First-principles data

## L12 ScGa3 [Pm-3m]
PBEsol results
volume of the conventional unit cell (Z = 1): 66.28 Å³